{"compound": "MoO4RbTl", "space_group": "P2_1/m", "method": "r2SCAN", "electron effective mass [m_0]": 1.70}
{"compound": "Bi4CsMg4Rb3", "space_group": "I4mm", "method": "r2SCAN", "electron effective mass [m_0]": 0.10}
{"compound": "enargite-type Cu3PS4", "method": "r2SCAN", "electron effective mass [m_0]": 0.85}
{"compound": "hexagonal La2O3", "space_group": "P-3m1", "system": "+3% shear strain between [1-100] and [0001]", "method": "TASK", "remark": "doubtful", "electron effective mass [m_0]": 1.54}
{"compound": "Hf3O8Sn", "space_group": "R-3m", "system": "at 15 GPa", "method": "PBEsol", "remark": "doubtful: two programs disagree under PBEsol", "electron effective mass [m_0]": 0.97}
{"compound": "SrNb2O6", "space_group": "P-31m", "system": "-2.4% biaxial strain in the (0001) plane, other dimensions held", "method": "PBEsol", "electron effective mass [m_0]": 1.30}
{"compound": "K3LiNiO4", "space_group": "C2/c", "method": "r2SCAN+U", "electron effective mass [m_0]": 4.00}
{"compound": "AuLi2S2Se2Ta", "space_group": "Fmm2", "system": "on the lattice of Li2AgTaSe2S2", "method": "HSE06", "electron effective mass [m_0]": 0.39}
{"compound": "ABW-type LiZnAsO4·H2O", "method": "r2SCAN", "electron effective mass [m_0]": 0.49}
{"compound": "Cl6KW", "space_group": "C2/c", "method": "r2SCAN+U+rVV10", "electron effective mass [m_0]": 2.90}
{"compound": "RbTlBeCl4", "space_group": "P21/m", "method": "r2SCAN+rVV10", "electron effective mass [m_0]": 2.30}
{"compound": "B2Fe2O5", "space_group": "P-1", "method": "r2SCAN+U", "electron effective mass [m_0]": 1.60}
{"compound": "EuGeO8P2", "space_group": "C2/m", "method": "r2SCAN", "electron effective mass [m_0]": 0.60}
{"compound": "Ba2CaSrTe4", "space_group": "P2/m", "method": "r2SCAN+rVV10", "electron effective mass [m_0]": 0.40}
{"compound": "Br6CsHgTl", "space_group": "P312", "method": "r2SCAN+rVV10", "electron effective mass [m_0]": 1.10}
{"compound": "C6H10BaNiO11", "space_group": "Cc", "method": "r2SCAN+U+rVV10", "electron effective mass [m_0]": 27.00}
{"compound": "Be2H7LiNa2", "space_group": "P-42_1m", "method": "r2SCAN", "electron effective mass [m_0]": 1.50}
{"compound": "In2HfI4Br2", "space_group": "C2/m", "method": "r2SCAN+rVV10", "electron effective mass [m_0]": 1.10}
{"compound": "C22H18N4O6S2", "space_group": "P21/c", "method": "LDA", "remark": "doubtful", "electron effective mass [m_0]": 4.85}
{"compound": "Pb4SSe2Te", "space_group": "Cm", "method": "PBEsol", "remark": "doubtful", "electron effective mass [m_0]": 0.11}
{"compound": "Ba3CrTa2O9", "space_group": "C2/m", "method": "r2SCAN+U", "electron effective mass [m_0]": 1.60}
{"compound": "AgF2H", "space_group": "P6_3/mmc", "system": "+2.4% biaxial strain in the (0001) plane", "method": "WC", "electron effective mass [m_0]": 0.59}
{"compound": "F6FeIn", "space_group": "P-1", "method": "PBEsol", "remark": "doubtful", "electron effective mass [m_0]": 6.74}
{"compound": "BaSrLa2CoTe2O12", "space_group": "R3", "method": "r2SCAN", "electron effective mass [m_0]": 4.59}
{"compound": "K3O8TmV2", "space_group": "P-3m1", "method": "r2SCAN", "electron effective mass [m_0]": 1.90}
{"compound": "KPSn", "space_group": "P6_3mc", "method": "WC", "electron effective mass [m_0]": 0.13}
{"compound": "Bi2Ge2S2Te3", "space_group": "R3m", "system": "-0.8% biaxial strain in the (0001) plane", "method": "rev-vdW-DF2", "electron effective mass [m_0]": 0.22}
{"compound": "CdCs2Te2", "space_group": "Ibam", "method": "r2SCAN+rVV10", "electron effective mass [m_0]": 0.27}
{"compound": "Al4AsP2Sb", "space_group": "P3m1", "method": "PBEsol", "remark": "doubtful", "electron effective mass [m_0]": 0.36}
{"compound": "O6SSe2Yb6", "space_group": "P-31m", "method": "LAK", "electron effective mass [m_0]": 0.52}
{"compound": "K3O6RhY2", "space_group": "C2/m", "method": "r2SCAN", "electron effective mass [m_0]": 5.10}
{"compound": "Cl3H4PPb", "space_group": "R3", "method": "SCAN+rVV10", "electron effective mass [m_0]": 0.38}